Computed values

Q: What does r²SCAN give for Au3Ca2CuGe4 in No. 115?
A: The small-sphere absorption in water over the 400–700 nm range is 23 μm²/μm³ and the small-sphere absorption in water over the 700–1350 nm range is 5.7 μm²/μm³.

Task: estimate the r²SCAN result for AlBaIr in No. 62.
Answer: small-sphere absorption in water over the 400–700 nm range 20 μm²/μm³ and small-sphere absorption in water over the 700–1350 nm range 6.5 μm²/μm³

Q: What does r2SCAN+rVV10 give for AsGaSbSr2 in No. 11?
A: The small-sphere absorption in water over the 400–700 nm range is 10 μm²/μm³ and the small-sphere absorption in water over the 700–1350 nm range is 5.5 μm²/μm³.

Task: estimate the r²SCAN result for SrNi2In in R-3m.
Answer: small-sphere absorption in water over the 400–700 nm range 24 μm²/μm³ and small-sphere absorption in water over the 700–1350 nm range 8.1 μm²/μm³

Task: estimate the r²SCAN result for BiNbTi2 in No. 123.
Answer: small-sphere absorption in water over the 400–700 nm range 16 μm²/μm³ and small-sphere absorption in water over the 700–1350 nm range 3.9 μm²/μm³

Task: estimate the r²SCAN result for TiCoRhSn in F-43m.
Answer: small-sphere absorption in water over the 400–700 nm range 7.2 μm²/μm³ and small-sphere absorption in water over the 700–1350 nm range 2.5 μm²/μm³

Task: estimate the r²SCAN result for Ti2WZn in No. 225.
Answer: small-sphere absorption in water over the 400–700 nm range 12 μm²/μm³ and small-sphere absorption in water over the 700–1350 nm range 3.0 μm²/μm³

Q: What does r²SCAN give for antiperovskite manganese copper nitride?
A: The small-sphere absorption in water over the 400–700 nm range is 15 μm²/μm³ and the small-sphere absorption in water over the 700–1350 nm range is 6.2 μm²/μm³.

Task: estimate the r2SCAN+rVV10 result for Ba2NRuZn in No. 123.
Answer: small-sphere absorption in water over the 400–700 nm range 33 μm²/μm³ and small-sphere absorption in water over the 700–1350 nm range 5.5 μm²/μm³

Q: What does r²SCAN give for SmTlZn in No. 194?
A: The small-sphere absorption in water over the 400–700 nm range is 16 μm²/μm³ and the small-sphere absorption in water over the 700–1350 nm range is 5.6 μm²/μm³.

Q: What does r²SCAN give for Ba2BiHfO6 in No. 87?
A: The small-sphere absorption in water over the 400–700 nm range is 8.3 μm²/μm³ and the small-sphere absorption in water over the 700–1350 nm range is 6.5 μm²/μm³.

Q: What does r²SCAN give for In4Mg2Sr in No. 139?
A: The small-sphere absorption in water over the 400–700 nm range is 11 μm²/μm³ and the small-sphere absorption in water over the 700–1350 nm range is 3.5 μm²/μm³.

Task: estimate the r²SCAN result for InNb4S8 in No. 216.
Answer: small-sphere absorption in water over the 400–700 nm range 7.7 μm²/μm³ and small-sphere absorption in water over the 700–1350 nm range 3.9 μm²/μm³

Q: What does r2SCAN+rVV10 give for AsNaTe2Zr2 in No. 166?
A: The small-sphere absorption in water over the 400–700 nm range is 11 μm²/μm³ and the small-sphere absorption in water over the 700–1350 nm range is 12 μm²/μm³.

Task: estimate the r²SCAN result for MgSr2Zn6 in No. 164.
Answer: small-sphere absorption in water over the 400–700 nm range 19 μm²/μm³ and small-sphere absorption in water over the 700–1350 nm range 2.8 μm²/μm³

Task: estimate the r2SCAN+rVV10 result for Ba2InSb2 in No. 36.
Answer: small-sphere absorption in water over the 400–700 nm range 10 μm²/μm³ and small-sphere absorption in water over the 700–1350 nm range 4.7 μm²/μm³

Task: estimate the r²SCAN result for FeMoNiPt in No. 119.
Answer: small-sphere absorption in water over the 400–700 nm range 8.2 μm²/μm³ and small-sphere absorption in water over the 700–1350 nm range 3.2 μm²/μm³

Task: estimate the r²SCAN result for Ag2CuIn3Mg3 in No. 189.
Answer: small-sphere absorption in water over the 400–700 nm range 8.1 μm²/μm³ and small-sphere absorption in water over the 700–1350 nm range 3.3 μm²/μm³

Q: What does r²SCAN give for CrHf2Ir in No. 225?
A: The small-sphere absorption in water over the 400–700 nm range is 11 μm²/μm³ and the small-sphere absorption in water over the 700–1350 nm range is 5.2 μm²/μm³.

Task: estimate the r²SCAN result for Ga2RuSc2 in No. 12.
Answer: small-sphere absorption in water over the 400–700 nm range 15 μm²/μm³ and small-sphere absorption in water over the 700–1350 nm range 4.5 μm²/μm³

Task: estimate the r²SCAN result for FeSn2 (iron distannide) in No. 140.
Answer: small-sphere absorption in water over the 400–700 nm range 7.3 μm²/μm³ and small-sphere absorption in water over the 700–1350 nm range 2.7 μm²/μm³

Task: estimate the r²SCAN result for Al4Au3CuSr2 in No. 115.
Answer: small-sphere absorption in water over the 400–700 nm range 25 μm²/μm³ and small-sphere absorption in water over the 700–1350 nm range 4.8 μm²/μm³

Q: What does r2SCAN+rVV10 give for ordered SnSb0.8As0.2 in No. 139?
A: The small-sphere absorption in water over the 400–700 nm range is 5.8 μm²/μm³ and the small-sphere absorption in water over the 700–1350 nm range is 1.9 μm²/μm³.

Task: estimate the r²SCAN result for La3InAl2 in P-3m1.
Answer: small-sphere absorption in water over the 400–700 nm range 15 μm²/μm³ and small-sphere absorption in water over the 700–1350 nm range 3.3 μm²/μm³

Q: What does r²SCAN give for AuBaGa2Sn in No. 107?
A: The small-sphere absorption in water over the 400–700 nm range is 15 μm²/μm³ and the small-sphere absorption in water over the 700–1350 nm range is 5.8 μm²/μm³.

Task: estimate the r²SCAN result for Ga4In3MgSr2 in No. 115.
Answer: small-sphere absorption in water over the 400–700 nm range 11 μm²/μm³ and small-sphere absorption in water over the 700–1350 nm range 5.4 μm²/μm³